According to r2SCAN meta-GGA, an O-site vacancy in a-Zn–Sn–O (20 at.% Zn, 20 at.% Sn and 60 at.% O) (averaged over sites) (remark: the same calculation in HSE06 failed its lab check; a learned potential made the glass) has a trap level E_t − E_v (2+/+) of 1.54 eV, a trap level E_t − E_v (+/0) of 1.13 eV and a trap level E_t − E_v (2+/0) of 1.50 eV. At the r2SCAN with HSE06 band edges level, the O self-interstitial in LiCuO in #139 (growth conditions most conducive to defect formation) shows an E_f(q = -1, E_F = E_VBM) of 2.24 eV and an E_f(q = -2, E_F = E_VBM) of 4.42 eV. At the r2SCAN meta-GGA level, a (101)-oriented surface of Ti3MoRe2 in #65 shows a specific surface energy of 2.8 J/m². According to r2SCAN+rVV10, Nb2NiTe6 in #12 has a mean net atomic charge of Ni from Bader analysis of 0.07 e, a mean net atomic charge of Nb from Bader analysis of 1.25 e and a mean net atomic charge of Te from Bader analysis of -0.43 e. At the r2SCAN+rVV10 with HSE06 band edges level, Ta(110) on a Ta3N5(001) substrate (remark: this method failed a lab check: a barrier's change between two metals on one substrate) shows an n-SBH of 0.00337 eV and a p-SBH of 2.23 eV. At the r2SCAN meta-GGA level, SrLaNi4 in #216 shows a CIELAB lightness L* of 77, an a* of 4, a b* coordinate in CIELAB colour space of -1 and a C*_ab of 4. According to r2SCAN meta-GGA, Lu3Ir2Ge3 in Cmcm has an optical dielectric constant (real part, 633 nm) of 2.1 and an Im(ε) at 633 nm of 16. At the r2SCAN+rVV10 level, C14H9BrOS in #4 shows an E_form of 0.0 eV/atom. At the r2SCAN meta-GGA level, wadsleyite (magnesium orthosilicate) shows an electron Fröhlich coupling constant of 1.72, an electron-polaron binding energy E_b of 161 meV, a polaronic electron mass of 0.57 m_e and a ⟨ħω_LO⟩ of 91 meV. According to r2SCAN+rVV10, CeSCl in #14 has a theoretical band-gap energy of 0.9 eV. At the r2SCAN+rVV10 level, SiO2(110) (I-42d)/InGaN2(010) [wurtzite (10-10)] shows a minimum interfacial distance of 1.71 Å. According to r2SCAN meta-GGA, Y5Mg in Cm has a Fermi-level DOS projected onto Y 4d orbitals (per eV per Y atom) of 0.98. At the r2SCAN meta-GGA level, a (10-11)-oriented surface of Ba3SrBiO6 in #148 (terminated by a half-occupied layer of Bi over O and BaO, from the bulk band edges) shows an E_vac − E_VBM of 2.9 eV. According to r2SCAN meta-GGA, Ba5Sc6O14 in #36 has an occupation n_5p per Ba atom of 6.0, a mean energy of the filled barium 5p states measured from the valence band edge of -10.34 eV, an occupation n_3d per Sc atom of 1.3, a mean energy of the filled scandium 3d states measured from the valence band edge of -1.61 eV, an occupation n_2p per O atom of 5.1 and a mean energy of the filled oxygen 2p states measured from the valence band edge of -1.23 eV. According to r2SCAN meta-GGA, the (11-2) surface of Cu6Sn5 in C2/c has a specific surface energy of 0.9 J/m². At the r2SCAN+rVV10 level, CuPdTe4 in #10 shows an electric field gradient (EFG) V_zz at copper nuclei of -1.33 ×10²¹ V/m², a Cu-site field-gradient asymmetry parameter of 0.49, a Cu quadrupolar coupling magnitude of 7.05 MHz, a maximum copper nuclear quadrupole resonance (NQR) frequency of 3.67 MHz, an electric field gradient (EFG) V_zz at palladium nuclei of 1.43 ×10²¹ V/m² and a Pd-site field-gradient asymmetry parameter of 0.59. At the r2SCAN+rVV10 level, YBi3S6 in #11 shows an occupation n_4d per Y atom of 1.7, an occupation n_6s per Bi atom of 1.9, a mean energy of the filled bismuth 6s states measured from the valence band edge of -10.16 eV, an occupation n_6p per Bi atom of 2.2, an occupation n_3p per S atom of 4.7 and a mean energy of the filled sulfur 3p states measured from the valence band edge of -2.45 eV. According to r2SCAN meta-GGA, Ti3TaFe in #12 has an E_form of 0.0 eV/atom. At the HSE06 hybrid DFT level, Mo on the Zr site in zirconium molybdate in #12 shows a zero-phonon line (ZPL) for hole capture at q = +1 of 2.43 eV, a d_FC (hole capture, initial charge state +1) of 0.80 eV, a mean phonon energy ħω for hole capture at q = +1 of 106 meV, a lower bound on the Huang–Rhys factor S for hole capture in charge state +1 of 7.6, a classical NMP hole-capture barrier (initial charge state +1) of 0.83 eV and a luminescence peak if a centre of charge +1 captures a hole radiatively of 1.63 eV. According to r2SCAN meta-GGA, BaCd2Si3O9 in #2 has an E_form of -2.7 eV/atom. According to r2SCAN meta-GGA, Sc2HfNi4Si4 in #71 has an absorption cross section per particle volume (C_abs/V) for a small sphere immersed in water, 400 to 700 nm of 15 μm²/μm³ and an absorption cross section per particle volume (C_abs/V) for a small sphere immersed in water, 700 to 1350 nm of 4.9 μm²/μm³. At the r2SCAN+rVV10 level, thallium tantalum selenide in #217 shows a specific isochoric heat capacity c_v at T = 298 K of 0.174 J/g·K. At the r2SCAN meta-GGA level, Zr2TiNiPd3As4 in #6 shows a DOS(E_F) of 0.13 per eV per atom. According to r2SCAN meta-GGA, the (010) surface of Ca2HfO4 in Pbam (ending in O over Ca) has an unoccupied surface-state depth (E_c − E_ss) of 0.56 eV and a directionally averaged tensile surface stress of -1.1 N/m.